Calculated properties

r2SCAN-L predicts that laurite (ruthenium(IV) sulfide) has a unit-cell volume of 181.6 Å³ and a number of formula units Z of 4.
DFT (r2SCAN) predicts that Bi₄In₂CuAu (P3m1) has a cell volume (8 atoms) of 220.0 Å³.
DFT (r2SCAN) predicts that SnPb₂SSe₂ (Imm2) has a cell volume V (12 atoms) of 335.5 Å³.
DFT (PBEsol) gives SiO2 (Fddd) a unit cell volume (Z = 16) of 664.1 Å³ and a volume per atom of 13.84 Å³.